Computed values

HSE06 gives triclinic Ca17CuMo5O36Re (#1) a theoretical energy gap including spin-orbit interaction of 1.99 eV.

r2SCAN gives cubic Cr4Se8Sn (#216) a theoretical energy gap including spin-orbit interaction of 0.00 eV.

r2SCAN gives orthorhombic CrIr2Ni2 (#71) a theoretical energy gap including spin-orbit interaction of 0.00 eV.

HSE06 gives a random alloy of SrAg0.233Cu0.767SF (P4/nmm) a theoretical energy gap including spin-orbit interaction of 2.65 eV and a theoretical band gap bowing parameter of 0.42 eV.

HSE06 gives rhombohedral BiLa3Rb4S8 (#166) a theoretical energy gap including spin-orbit interaction of 2.88 eV.

HSE06 gives cubic AlN4Ta3 (#221) a theoretical energy gap including spin-orbit interaction of 0.00 eV.

HSE06 gives a random alloy of Ba3V1.3Nb0.7O8 (#166) a theoretical energy gap including spin-orbit interaction of 5.46 eV, a theoretical minimum direct band gap of 5.67 eV and a theoretical band gap bowing parameter of 1.33 eV.

r2SCAN+rVV10 gives trigonal S5TeTi3 (#156) a theoretical energy gap including spin-orbit interaction of 0.00 eV.

r2SCAN predicts that trigonal IrKO6Pd (#149) has a theoretical energy gap including spin-orbit interaction of 0.00 eV.

r2SCAN gives orthorhombic GePtSrZn2 (#44) a theoretical energy gap including spin-orbit interaction of 0.00 eV.

r2SCAN+rVV10 gives rhombohedral InTe2Zr (#160) a theoretical energy gap including spin-orbit interaction of 0.00 eV.

r2SCAN predicts that monoclinic Ni2Pd2Sb4Zr3 (#6) has a theoretical energy gap including spin-orbit interaction of 0.00 eV.

r2SCANh predicts that triclinic Ir6O36PrY17 (#1) (remark: 4f levels left out) has a theoretical energy gap including spin-orbit interaction of 3.30 eV.

r2SCAN gives monoclinic AlAu2Ca2Mg3 (#8) a theoretical energy gap including spin-orbit interaction of 0.00 eV.

HSE06 gives a random alloy of CuAl(Te0.104S0.896)2 (#122) a theoretical energy gap including spin-orbit interaction of 2.78 eV.

r2SCAN predicts that tetragonal manganese distannide (#140) has a theoretical energy gap including spin-orbit interaction of 0.00 eV.